Simulation summary

## Li13Cd3 (Amm2)
r2SCAN results
interband imaginary permittivity ε″ at 3 eV: 3.3
interband imaginary permittivity ε″ at 5 eV: 1.5

## Sr₂Pd₂Sb (strontium palladium antimonide) (C2/c)
r²SCAN+rVV10 results
interband imaginary permittivity ε″ at 3 eV: 8.8
interband imaginary permittivity ε″ at 5 eV: 5.8

## Mg₅TiRh₆ intermetallic (Cmmm)
r2SCAN results
interband imaginary permittivity ε″ at 0.5 eV: 60
interband imaginary permittivity ε″ at 0.75 eV: 36
interband imaginary permittivity ε″ at 1 eV: 20
interband imaginary permittivity ε″ at 1.25 eV: 12
interband imaginary permittivity ε″ at 1.5 eV: 14
interband imaginary permittivity ε″ at 2 eV: 18

## VNi₂Cu intermetallic (P4/mmm)
r2SCAN results
interband imaginary permittivity ε″ at 3 eV: 20
interband imaginary permittivity ε″ at 5 eV: 6.9

## Zr₂ZnN (zirconium zinc nitride) (P6₃/mmc)
r2SCAN results
interband imaginary permittivity ε″ at 0.5 eV: 16
interband imaginary permittivity ε″ at 0.75 eV: 21
interband imaginary permittivity ε″ at 1 eV: 31
interband imaginary permittivity ε″ at 1.25 eV: 34
interband imaginary permittivity ε″ at 1.5 eV: 23
interband imaginary permittivity ε″ at 2 eV: 17

## Sr₂MgPt₂ intermetallic (Immm)
r2SCAN results
interband imaginary permittivity ε″ at 0.5 eV: 16
interband imaginary permittivity ε″ at 0.75 eV: 33
interband imaginary permittivity ε″ at 1 eV: 24
interband imaginary permittivity ε″ at 1.25 eV: 15
interband imaginary permittivity ε″ at 1.5 eV: 14
interband imaginary permittivity ε″ at 2 eV: 9.4

## V₄CN (P2₁/c)
r2SCAN results
interband imaginary permittivity ε″ at 0.5 eV: 39
interband imaginary permittivity ε″ at 0.75 eV: 43
interband imaginary permittivity ε″ at 1 eV: 42
interband imaginary permittivity ε″ at 1.25 eV: 32
interband imaginary permittivity ε″ at 1.5 eV: 27
interband imaginary permittivity ε″ at 2 eV: 26

## Sc2Ir3Ga (P-3m1)
r2SCAN results
interband imaginary permittivity ε″ at 3 eV: 9.9
interband imaginary permittivity ε″ at 5 eV: 16

## HfCoNi₂ intermetallic (P4/mmm)
r2SCAN results
interband imaginary permittivity ε″ at 3 eV: 24
interband imaginary permittivity ε″ at 5 eV: 9.0

## Ca₂Pd₃Si₅ (calcium palladium silicide) (Ibam)
r2SCAN results
interband imaginary permittivity ε″ at 0.5 eV: 94
interband imaginary permittivity ε″ at 0.75 eV: 47
interband imaginary permittivity ε″ at 1 eV: 36
interband imaginary permittivity ε″ at 1.25 eV: 23
interband imaginary permittivity ε″ at 1.5 eV: 19
interband imaginary permittivity ε″ at 2 eV: 13

## Hf₃Pt₁₂Zn intermetallic (P4/mmm)
r2SCAN results
interband imaginary permittivity ε″ at 0.5 eV: 33
interband imaginary permittivity ε″ at 0.75 eV: 18
interband imaginary permittivity ε″ at 1 eV: 18
interband imaginary permittivity ε″ at 1.25 eV: 21
interband imaginary permittivity ε″ at 1.5 eV: 25
interband imaginary permittivity ε″ at 2 eV: 43

## Y₃Co₄Al₁₂ intermetallic (P6₃/mmc)
r2SCAN results
interband imaginary permittivity ε″ at 3 eV: 19
interband imaginary permittivity ε″ at 5 eV: 11